Simulation summary

In₅As₃Se₃ (Pmm2, No. 25) | r²SCAN+rVV10 | phonon MFP at 50% of cumulative κL at 300 K from the Boltzmann transport equation with r2SCAN: 31.5 nm | isotopically pure average lattice thermal conductivity at 300 K (r2SCAN, BTE): 3.18 W/(m K) | relative weight of four-phonon processes in the scattering of heat-conducting phonons at 300 K (r2SCAN Boltzmann transport): 32.6 %